{"formula": "α-RuP₄", "case": "at 300 K", "xc": "r2SCAN meta-GGA", "median mean free path (MFP) of heat-conducting phonons [nm]": 86, "median speed of heat-carrying phonons [km s⁻¹]": 4.2, "median relaxation time τ of the heat carriers [ps]": 18}
{"formula": "AlBaGeF", "sg": "P4/nmm", "case": "at 600 K", "xc": "r2SCAN meta-GGA", "median mean free path (MFP) of heat-conducting phonons [nm]": 9.3, "median speed of heat-carrying phonons [km s⁻¹]": 2.0, "median relaxation time τ of the heat carriers [ps]": 5.0}
{"formula": "Hf₂N₂S", "sg": "P6₃/mmc", "case": "at 600 K", "xc": "r2SCAN meta-GGA", "median mean free path (MFP) of heat-conducting phonons [nm]": 22, "median speed of heat-carrying phonons [km s⁻¹]": 2.5, "median relaxation time τ of the heat carriers [ps]": 8.5}
{"formula": "HfFeIrAl", "sg": "F-43m", "case": "at 600 K", "xc": "r2SCAN meta-GGA", "median mean free path (MFP) of heat-conducting phonons [nm]": 53, "median speed of heat-carrying phonons [km s⁻¹]": 2.8, "median relaxation time τ of the heat carriers [ps]": 17}
{"formula": "PtZnF₆", "sg": "P3̄1c", "case": "at 300 K", "xc": "r2SCAN meta-GGA", "median mean free path (MFP) of heat-conducting phonons [nm]": 24, "median speed of heat-carrying phonons [km s⁻¹]": 2.0, "median relaxation time τ of the heat carriers [ps]": 11}
{"formula": "NbNaO₃", "sg": "Pna2₁", "case": "at 300 K", "xc": "r2SCAN meta-GGA", "median mean free path (MFP) of heat-conducting phonons [nm]": 4.0, "median speed of heat-carrying phonons [km s⁻¹]": 2.9, "median relaxation time τ of the heat carriers [ps]": 1.5}
{"formula": "Cu₂Mg₂Ca₃As₄", "sg": "P3̄m1", "case": "at 300 K", "xc": "r2SCAN meta-GGA", "median mean free path (MFP) of heat-conducting phonons [nm]": 22, "median speed of heat-carrying phonons [km s⁻¹]": 2.7, "median relaxation time τ of the heat carriers [ps]": 7.3}
{"formula": "CaYAsSe", "sg": "R3m", "case": "at 300 K", "xc": "r2SCAN+rVV10", "median mean free path (MFP) of heat-conducting phonons [nm]": 35, "median speed of heat-carrying phonons [km s⁻¹]": 2.2, "median relaxation time τ of the heat carriers [ps]": 16}
{"formula": "BiSiSe₃", "sg": "R3̄", "case": "at 600 K", "xc": "r2SCAN+rVV10", "median mean free path (MFP) of heat-conducting phonons [nm]": 27, "median speed of heat-carrying phonons [km s⁻¹]": 1.8, "median relaxation time τ of the heat carriers [ps]": 15}
{"formula": "K₃TmP₂O₈", "sg": "P2₁/m", "case": "at 300 K", "xc": "r2SCAN meta-GGA", "median mean free path (MFP) of heat-conducting phonons [nm]": 12, "median speed of heat-carrying phonons [km s⁻¹]": 2.6, "median relaxation time τ of the heat carriers [ps]": 3.6}
{"formula": "Sr₂CoB₂O₆", "sg": "C2/m", "case": "at 600 K", "xc": "r2SCAN+U", "median mean free path (MFP) of heat-conducting phonons [nm]": 5.8, "median speed of heat-carrying phonons [km s⁻¹]": 2.8, "median relaxation time τ of the heat carriers [ps]": 1.9}